## AlH3 (aluminum trihydride) (space group Fd-3m), T = 600 K
DFT-r2SCAN results
frequency ω at which the normalized cumulative κ_L reaches 50%: 120 1/cm
frequency ω at which the normalized cumulative κ_L reaches 90%: 221 1/cm